{"compound": "CuNdS2", "space_group": "P21/c", "system": "sulfur-site chlorine, 4e site (0.09, 0.73, 0.5)", "method": "DFT-HSE06", "remark": "4f levels left out", "charge-state transition level (+1/0) referenced to the VBM [eV]": 2.05, "charge-state transition level (+1/0) under the CBM [eV]": 0.02}
{"compound": "ordered CuGa0.5Al0.5O2", "space_group": "P-3m1", "system": "gallium-site vacancy", "method": "r2SCAN with HSE06 band edges", "remark": "further charges may be stable", "charge-state transition level (-2/-3) referenced to the VBM [eV]": 1.20, "charge-state transition level (-2/-3) under the CBM [eV]": 1.69}
{"compound": "wurtzite aluminum nitride", "system": "nitrogen-site hydrogen", "method": "DFT-HSE06", "charge-state transition level (+2/0) referenced to the VBM [eV]": 3.19, "charge-state transition level (+2/0) under the CBM [eV]": 2.41, "charge-state transition level (0/-1) referenced to the VBM [eV]": 4.85, "charge-state transition level (0/-1) under the CBM [eV]": 0.75, "charge-state transition level (-1/-2) referenced to the VBM [eV]": 5.21, "charge-state transition level (-1/-2) under the CBM [eV]": 0.39}
{"compound": "lead sesquioxide", "space_group": "R-3", "system": "oxygen-site vacancy", "method": "DFT-HSE06", "charge-state transition level (+2/0) referenced to the VBM [eV]": 1.02, "charge-state transition level (+2/0) under the CBM [eV]": 1.26, "charge-state transition level (0/-2) referenced to the VBM [eV]": 1.86, "charge-state transition level (0/-2) under the CBM [eV]": 0.42}
{"compound": "4H-SiC", "space_group": "P63mc", "system": "Al on Si's site next to Mg on Si's site", "method": "DFT-HSE06", "charge-state transition level (0/-1) referenced to the VBM [eV]": 0.65, "charge-state transition level (0/-1) under the CBM [eV]": 2.49, "charge-state transition level (-1/-2) referenced to the VBM [eV]": 1.03, "charge-state transition level (-1/-2) under the CBM [eV]": 2.11, "charge-state transition level (-2/-3) referenced to the VBM [eV]": 1.82, "charge-state transition level (-2/-3) under the CBM [eV]": 1.32}
{"compound": "MgTa2O6", "space_group": "P42/mnm", "system": "Mg on Ta's site", "method": "r2SCAN with HSE06 band edges", "remark": "further charges may be stable", "charge-state transition level (-2/-3) referenced to the VBM [eV]": 0.95, "charge-state transition level (-2/-3) under the CBM [eV]": 3.45}
{"compound": "LiCa7Ge3H3", "space_group": "Pnma", "system": "Ca on Li's site", "method": "DD-RSH-CAM", "charge-state transition level (+1/0) referenced to the VBM [eV]": 1.23, "charge-state transition level (+1/0) under the CBM [eV]": 0.01}
{"compound": "CdCu2GeSe2Te2", "space_group": "Fmm2", "system": "cadmium-site vacancy", "method": "r2SCAN+rVV10 with HSE06 band edges", "charge-state transition level (0/-1) referenced to the VBM [eV]": 0.03, "charge-state transition level (0/-1) under the CBM [eV]": 0.58, "charge-state transition level (-1/-2) referenced to the VBM [eV]": 0.12, "charge-state transition level (-1/-2) under the CBM [eV]": 0.49}
{"compound": "Cu2HgSiS4", "space_group": "Pmn21", "system": "P on Si's site", "method": "r2SCAN with HSE06 band edges", "remark": "further charges may be stable", "charge-state transition level (+1/0) referenced to the VBM [eV]": 1.62, "charge-state transition level (+1/0) under the CBM [eV]": 0.02}
{"compound": "vacancy-ordered layered perovskite cesium bismuth bromide", "system": "bismuth-site tin", "method": "r2SCAN+rVV10 with HSE06 band edges", "charge-state transition level (0/-1) referenced to the VBM [eV]": 1.85, "charge-state transition level (0/-1) under the CBM [eV]": 1.28}
{"compound": "rhombohedral tungsten disulfide", "system": "sulfur-site vacancy, 3a site at (0, 0, 0.42)", "method": "r2SCAN+rVV10 with HSE06 band edges", "charge-state transition level (0/-1) referenced to the VBM [eV]": 1.06, "charge-state transition level (0/-1) under the CBM [eV]": 0.55}
{"compound": "cubic antiperovskite IK3O", "system": "iodine-on-oxygen antisite", "method": "DFT-HSE06", "charge-state transition level (+1/0) referenced to the VBM [eV]": 2.30, "charge-state transition level (+1/0) under the CBM [eV]": 0.08}